Compound & Symmetry & System & Theory & Remark & Result & experiment \\
\hline
tetragonal TlInSe2 & I4/mcm & - & GW (G0W0 from r²SCAN) & - & theoretical energy gap 1.55 eV & band gap = 1.2 eV (indirect) \\
SrCaNi$_4$Sn$_2$ & P$\bar{6}$m2 & neutral Sr vacancy, 32-atom host supercell & DFT (PBEsol) & - & DOS within ~0.4 eV of E$_F$ 0.675 states/eV per atom & - \\
D03 Fe3Ga & Fm-3m & at 6 GPa & hybrid DFT (HSE06) & - & min. optical phonon freq. at Γ (imag. as negative) 193.9 cm⁻¹ & - \\
Mn$_2$GaGe & I4mm & - & DFT (PBEsol) & - & net magnetization 0.06 μB per atom & - \\
Sr$_8$Ru$_4$WTeO$_{24}$ & C2/m & (1 0 $\bar{3}$) facet & DFT (r2SCAN) & may be polar & specific surface energy 0.96 J m⁻² & - \\
CaNiAl$_4$ & Pmma & - & DFT (r2SCAN) & - & B$_0$ 79 GPa & - \\
HoAsO4 & I41/amd & - & DFT (r2SCAN) & - & static dielectric constant ε$_0$ 9.2 & - \\
Y$_2$AuZn$_3$ & Fmmm & - & DFT (r2SCAN) & - & (ρλ)_max (worst transport axis) 18.0 ×10⁻¹⁶ Ω m² & - \\
AgCuO$_2$ & C2/m & - & r²SCAN with spin–orbit coupling & The undoped crystal's own electrons and holes change the coefficient by 10 μV/K or more up to 10²⁰ per cm³ at 300 K, up to 10²¹ at 600 K and up to 10²¹ at 900 K, and the second set's often at heavier doping and lower temperature too. Those values, of which some even have their sign reversed, hang on the overlap, and on giving electrons and holes the same relaxation time. r2SCAN can close a real gap. HSE06 gives these bands a gap of 0.83 eV & undoped Seebeck coefficient at 300 K in the density-of-states scattering model -2 μV/K; undoped Seebeck coefficient at 600 K in the density-of-states scattering model 22 μV/K; undoped Seebeck coefficient at 900 K in the density-of-states scattering model 19 μV/K & - \\
La4Ru & I41/amd & - & DFT (r2SCAN) & - & formation energy -0.24 eV per atom & - \\
C49 HfSi$_2$ & - & - & r²SCAN+rVV10 & - & crystallographic density D$_x$ 8.08 g/cm3; energy relative to competing phases -2 meV/atom; cohesive energy E$_c$ 6.03 eV per atom; Fermi-level density of states 0.20 per eV per atom & density = 7.98 g/cm³ \\
Hg3Br2 & Fdd2 & - & r²SCAN+D4 & - & crystallographic density D$_x$ 7.84 g/cm3; energy relative to competing phases 56 meV/atom & - \\
ordered Mg$_{0.5}$Cd$_{0.5}$Te & Pmc2$_1$ & - & r²SCAN+rVV10 & - & electric field gradient (EFG) V$_{zz}$ at magnesium nuclei 0.078 ×10²¹ V/m²; EFG asymmetry (Mg) 0.83; magnitude of C$_Q$(Mg) 0.375 MHz; highest-frequency Mg NQR line 0.102 MHz; electric field gradient (EFG) V$_{zz}$ at cadmium nuclei -0.30 ×10²¹ V/m²; EFG asymmetry (Cd) 0.87 & - \\
Zr2Ni2InSb & I-42d & - & hybrid DFT (HSE06) & - & theoretical energy gap 0.57 eV & - \\
Co(OH)$_2$ & C2/m & - & r²SCAN+U+rVV10 & - & 3d orbital population per Co atom (occupied states) 7.2; centroid of the occupied Co 3d PDOS (E$_{VBM}$ = 0) -2.42 eV; 2p orbital population per O atom (occupied states) 5.2; centroid of the occupied O 2p PDOS (E$_{VBM}$ = 0) -4.15 eV; 1s orbital population per H atom (occupied states) 0.3; centroid of the occupied H 1s PDOS (E$_{VBM}$ = 0) -6.92 eV & - \\
Nb$_3$Mo$_3$PbGe & R3 & - & HSEsol+SOC & - & theoretical energy gap 0.00 eV & - \\
Rb$_2$Pt(CO$_3$)$_2$ & C2/m & - & DFT (r2SCAN) & - & formation energy -1.51 eV per atom & - \\
Ni$_3$Pb$_2$S$_2$ & R$\bar{3}$m & - & DFT (r2SCAN) & - & ω$_p$ 2.07 eV; v$_F$,rms 2.38 ×10⁵ m/s; electrical resistivity times electron MFP 34.4 ×10⁻¹⁶ Ω m²; smallest intraband plasma frequency 1.93 eV; highest plasma frequency ω$_p$ in any direction 2.13 eV; product of resistivity and electron mean free path along the most favourable axis 31.7 ×10⁻¹⁶ Ω m² & - \\
LaYO$_2$(O$_2$) & Cm & - & DFT (r2SCAN) & - & root-mean-square displacement of oxygen atoms along a at 298 K 0.082 Å; √⟨u_b²⟩ of O at 298 K 0.085 Å; root mean square atomic displacement (O, ∥ c, 298 K) 0.082 Å & - \\
Ca3Ce2HfN6 & C2/m & - & DFT (r2SCAN) & - & 5d orbital population per Ce atom (occupied states) 1.8; centroid of the occupied Ce 5d PDOS (E$_{VBM}$ = 0) -2.08 eV; 4f orbital population per Ce atom (occupied states) 1.0; centroid of the occupied Ce 4f PDOS (E$_{VBM}$ = 0) -0.78 eV; 5d orbital population per Hf atom (occupied states) 2.1; centroid of the occupied Hf 5d PDOS (E$_{VBM}$ = 0) -2.08 eV & - \\
Fe$_5$B$_2$P & I4/mcm & (1 0 1) facet, terminated by half a layer of P, with Fe beneath & DFT (r2SCAN) & - & specific surface energy 2.41 J m⁻² & - \\
MnSi$_4$P$_4$ & P1 & - & DFT (r2SCAN) & has imaginary modes; without LO-TO splitting & maximum zone-center phonon frequency (no LO-TO splitting) 509 cm⁻¹ & - \\
ZnPtIrO6 & P-31c & - & r²SCAN with spin–orbit coupling & - & Pt orbital moment for magnetization along [120] 0.050 μ_B & - \\
Ba2LuWO6 & Fm-3m & (110) surface, 5.9 Å film & hybrid DFT (HSE06) & - & theoretical energy gap 0.00 eV & - \\